Simulation summary

Crystal	Symmetry	Method	Result
AuRhSc2	P4/mmm	DFT-r2SCAN	energy above hull (E_hull) 27 meV per atom; atomisation energy per atom 5.17 eV atom⁻¹; electronic density of states at the Fermi level N(EF) 0.58 per eV per atom; unrenormalised electronic heat capacity coefficient 5.52 mJ/(mol K²); density 9.00 g/cm^3; formation energy per atom including spin-orbit coupling -0.956 eV atom⁻¹
GaMn3C	Pm-3m	DFT-r2SCAN	energy above hull (E_hull) 0.0 meV per atom; atomisation energy per atom 4.19 eV atom⁻¹; electronic density of states at the Fermi level N(EF) 0.46 per eV per atom; unrenormalised electronic heat capacity coefficient 5.45 mJ/(mol K²); density 6.50 g/cm^3